Calculated properties

formula; case; functional; remark; result
glassy AlHfO (atomic ratio Al:Hf:O = 25:12.5:62.5); Bi incorporated on the Al site, mean over sites, Fermi level at the valence band's top, against rhombohedral Bi and fcc Al; DFT-r2SCAN; "the same calculation in HSE06 failed its lab check; a learned potential made the glass"; "formation energy in charge state +2 4.87 eV; formation energy in charge state +1 5.74 eV; formation energy in charge state 0 6.59 eV; formation energy in charge state -1 10.28 eV"
melt-quenched amorphous Al2O3; F_O, mean over sites, Fermi level at the valence band's top, against F2 molecules and O2 molecules; DFT-r2SCAN; "the same calculation in HSE06 failed its lab check; a learned potential made the glass"; "formation energy in charge state +1 -2.12 eV; formation energy in charge state 0 2.37 eV; formation energy in charge state -1 5.95 eV"
melt-quenched amorphous HfSiO4; Ba_Hf, mean over sites, Fermi level at the valence band's top, against bcc Ba and hcp Hf; DFT-r2SCAN; "the same calculation in HSE06 failed its lab check; a learned potential made the glass"; "formation energy in charge state 0 4.89 eV; formation energy in charge state -1 6.15 eV; formation energy in charge state -2 6.95 eV"
melt-quenched amorphous Ta2O5; Cl_O, mean over sites, Fermi level at the valence band's top, against Cl2 molecules and O2 molecules; DFT-r2SCAN; "the same calculation in HSE06 failed its lab check; a learned potential made the glass"; "formation energy in charge state +1 0.07 eV; formation energy in charge state 0 3.75 eV; formation energy in charge state -1 7.31 eV"
melt-quenched amorphous La2Si2O7; Li_i, mean over sites, Fermi level at the valence band's top, against bcc Li; DFT-r2SCAN; "the same calculation in HSE06 failed its lab check; a learned potential made the glass"; "formation energy in charge state +1 -4.04 eV; formation energy in charge state 0 0.08 eV"
melt-quenched amorphous Sc2O3; F_i, mean over sites, Fermi level at the valence band's top, against F2 molecules; DFT-r2SCAN; "the same calculation in HSE06 failed its lab check; a learned potential made the glass"; "formation energy in charge state 0 -1.67 eV; formation energy in charge state -1 -1.39 eV"
melt-quenched amorphous Si4N2O5; Br_O, mean over sites, Fermi level at the valence band's top, against solid Br2 and O2 molecules; DFT-r2SCAN; "the same calculation in HSE06 failed its lab check in oxides; a learned potential made the glass"; "formation energy in charge state +1 4.10 eV; formation energy in charge state 0 6.14 eV; formation energy in charge state -1 7.69 eV"
amorphous Si2N2O; Bi on Si's site, mean over sites, Fermi level at the valence band's top, against rhombohedral Bi and Si; DFT-r2SCAN; "the same calculation in HSE06 failed its lab check in oxides; a learned potential made the glass"; "formation energy in charge state +1 5.92 eV; formation energy in charge state 0 6.45 eV; formation energy in charge state -1 6.98 eV; formation energy in charge state -2 10.35 eV"
melt-quenched amorphous Al2MgO4; Cl_i, mean over sites, Fermi level at the valence band's top, against Cl2 molecules; DFT-HSE06; "this method failed its lab check; a learned potential made the glass"; "formation energy in charge state +1 0.09 eV; formation energy in charge state 0 1.63 eV; formation energy in charge state -1 2.82 eV"
melt-quenched amorphous La2O3; Lu_La, mean over sites, Fermi level at the valence band's top, against hcp Lu and double hcp La; DFT-r2SCAN; "the same calculation in HSE06 failed its lab check; a learned potential made the glass"; "formation energy in charge state +1 -0.43 eV; formation energy in charge state 0 -0.38 eV; formation energy in charge state -1 3.03 eV"
melt-quenched amorphous Nb2O5; B_i, mean over sites, Fermi level at the valence band's top, against α-rhombohedral B; DFT-r2SCAN; "the same calculation in HSE06 failed its lab check; a learned potential made the glass"; "formation energy in charge state +3 -9.27 eV; formation energy in charge state +2 -6.12 eV; formation energy in charge state +1 -3.20 eV"
ordered crystalline indium gallium zinc oxide; V_O^× (on the site with bonds of Zn 1.98, In 2.15, In 2.17, In 2.17 Å), q=0; CCSD(T) embedded in RPA+; this method missed its lab check; defect formation energy (reference: ½ O2, isolated molecule) 4.84 eV
ZrSiO4; neutral O vacancy, zircon-type, charge 0; RPA+ on HSE06's orbitals; this method missed its lab check; defect formation energy (reference: ½ O2, isolated molecule) 6.16 eV